Formula, Method, Remark, High-frequency dielectric constant, ε_s
Si0.35Al0.31B0.2P0.14O1.815 glass, r²SCAN+rVV10, a learned potential made the glass, 2.26, 4.39